With r2SCAN, we obtain for Au₃GeY₄ (space group Pmm2) a reflectance at 450 nm of 45 %, a reflectance at 550 nm of 48 %, a reflectance at 633 nm of 55 % and a reflectance at 650 nm of 55 %. Calculations on Ca₂CuZn₃ (space group Fmmm) with r2SCAN yield a reflectance at 450 nm of 74 %, a reflectance at 550 nm of 68 %, a reflectance at 633 nm of 68 % and a reflectance at 650 nm of 70 %. With r2SCAN, we obtain for Ag₂CaSr (space group Pmma) a reflectance at 450 nm of 63 %, a reflectance at 550 nm of 64 %, a reflectance at 633 nm of 66 % and a reflectance at 650 nm of 66 %. Calculations on Ca4RhAg (space group C2/c) with r2SCAN yield a reflectance at 450 nm of 48 %, a reflectance at 550 nm of 59 %, a reflectance at 633 nm of 62 % and a reflectance at 650 nm of 63 %. With r2SCAN, we obtain for FeCoNi2 (space group I4/mmm) a reflectance at 450 nm of 61 %, a reflectance at 550 nm of 65 %, a reflectance at 633 nm of 63 % and a reflectance at 650 nm of 63 %. With r2SCAN, we obtain for In₄Mo (space group Im-3m) a reflectance at 450 nm of 47 %, a reflectance at 550 nm of 51 %, a reflectance at 633 nm of 48 % and a reflectance at 650 nm of 47 %. With r2SCAN, we obtain for ReTc2N (space group P-6m2) a reflectance at 450 nm of 57 %, a reflectance at 550 nm of 56 %, a reflectance at 633 nm of 55 % and a reflectance at 650 nm of 54 %. With r2SCAN, we obtain for Sc2AgSn3 (space group C2/c) a reflectance at 450 nm of 57 %, a reflectance at 550 nm of 60 %, a reflectance at 633 nm of 60 % and a reflectance at 650 nm of 60 %. Calculations on MoPt₃Rh (space group Cm) with r2SCAN yield a reflectance at 450 nm of 70 %, a reflectance at 550 nm of 69 %, a reflectance at 633 nm of 69 % and a reflectance at 650 nm of 69 %. With r2SCAN, we obtain for CGe₂Mo₂Y (space group P4/mmm) a reflectance at 450 nm of 45 %, a reflectance at 550 nm of 52 %, a reflectance at 633 nm of 55 % and a reflectance at 650 nm of 54 %. Calculations on eta-AuSn₄ (space group Ccce) with r2SCAN yield a reflectance at 450 nm of 76 %, a reflectance at 550 nm of 76 %, a reflectance at 633 nm of 75 % and a reflectance at 650 nm of 75 %. With r2SCAN+rVV10, we obtain for S₂V₃ (space group I4/mmm) a reflectance at 450 nm of 47 %, a reflectance at 550 nm of 45 %, a reflectance at 633 nm of 49 % and a reflectance at 650 nm of 50 %.